{"compound": "Sn2Mg5Si2", "space_group": "Cmce", "method": "r²SCAN", "plasma frequency [eV]": 4.42, "rms Fermi velocity [×10⁵ m/s]": 9.62, "resistivity times mean free path [×10⁻¹⁶ Ω m²]": 26.0, "lowest plasma frequency [eV]": 0.88, "highest plasma frequency [eV]": 5.62, "resistivity times mean free path along best axis [×10⁻¹⁶ Ω m²]": 16.8}